Formula  Symmetry  Method  Result
TiTaAl2  Cmmm  MACE-MPA-0 (machine-learned potential)  conventional cell volume 130.6 Å³; number of atoms in the cell 8
lithium nickel oxide (Li2NiO3)  C2/m, #12  r2SCAN+U  conventional cell volume (24 atoms) 188.9 Å³
intermetallic CoAu2PdIn  P3m1, #156  MACE-MPA-0 (machine-learned potential)  conventional cell volume 92.74 Å³; number of atoms in the cell 5
KBiO3  R-3c  AM05  conventional cell volume (hexagonal axes) 446.0 Å³; number of formula units Z 6; volume per atom 14.87 Å³
gallium aluminum antimonide (Ga4AlSb5)  I-4m2, #119  PBEsol  conventional cell volume 573.3 Å³; number of formula units Z 2
lead telluride (PbTe)  P63/mmc, #194  SevenNet-l3i5 (machine-learned potential)  conventional cell volume 141.9 Å³; number of atoms in the cell 4
HgBe3S3Se  P3m1, #156  PET-OMat-S (machine-learned potential)  conventional cell volume 140.8 Å³; number of atoms in the cell 8
indium gallium phosphide (In4GaP5)  Imm2, #44  PET-OMAD-S+D3(BJ) (machine-learned potential)  conventional cell volume 471.7 Å³; number of atoms in the cell 20